DFT results

When sodium at the tin position (Na<sub>Sn</sub>) in β-SnS [No. 63] is calculated with a hydrogen-like model (on r²SCAN+rVV10's band mass) (remark: a hydrogen-like estimate), the defect acceptor ionization energy E<sub>A</sub> − E<sub>V</sub> from DD-RSH-CAM is 0.00 eV and the depth of the deepest CTL from the closest band edge (DD-RSH-CAM functional) is 0.00 eV.